crystal, space group, theory, conventional cell volume [Å³], number of atoms in the cell
Ce2TiO6, P-3m1, PBEsol, 106.0, 9
LiBi2PtO6, P21/c, r2SCAN, 248.6, 20